Calculated properties

compound  symmetry  theory  energy offset between the first and second valence bands [eV]
InF2  C2/c  r²SCAN  1.74
Cs2RbGaO3  C2/m  r²SCAN  0.02
Nb2TeO8  C2/m  r²SCAN  0.02
LaAuS2  Pbcm  r²SCAN  0.18
C11H16Cl4  P21  r²SCAN+rVV10  0.00
SrNdAgS3  C2/m  r²SCAN  0.44
CsCu5Se3  Pmma  r²SCAN  0.06
LiSr2YTe4  P2/m  r²SCAN+rVV10  0.00
C13H14O3S  P-1  r²SCAN+rVV10  0.00
Na3La5Cl18  P-6  r²SCAN+rVV10  0.00
Rb2GaAlS4  Fddd  r²SCAN+rVV10  0.00
LiAgGeF6  P-31c  r²SCAN  0.00
PdZrTe2  P3m1  r²SCAN+rVV10  0.51
RbAgPtBr6  P312  r²SCAN+rVV10  0.00
K3Er3ZrSe8  R-3m  r²SCAN+rVV10  0.00
Mg2GeO4  Imma  r²SCAN  0.06
C10H8O6Zn  C2/c  r²SCAN+rVV10  0.00
Ba2Ag2ThSe5  C2/m  r²SCAN+rVV10  0.09
Zr(HPO3)2  P-3m1  r²SCAN+rVV10  0.31
CsK3Au4  R-3m  r²SCAN  2.13
Cs4Re6S13  C2/c  r²SCAN+rVV10  0.07
K2CdP2O7  C2/c  r²SCAN  0.00
SrCuScSe2S  Cmcm  r²SCAN  0.08
ZnAl2Te3Se  P1  r²SCAN+rVV10  0.01
Sr2NH  Fd-3m  r²SCAN  0.00
olivine-type LiInSiO4  -  r²SCAN  0.00
Rb2Mg2SeS2  C2/m  r²SCAN+rVV10  0.74
Ba3YSb3  C2/c  r²SCAN+rVV10  0.48
Ba2CeZnSe5  Cmc21  r²SCAN+rVV10  0.07
Ag5GaBr8  I-4m2  r²SCAN+rVV10  0.13
NaLiTlBr3  P21/m  r²SCAN+rVV10  0.00
YAuSe2  Pmn21  r²SCAN+rVV10  0.33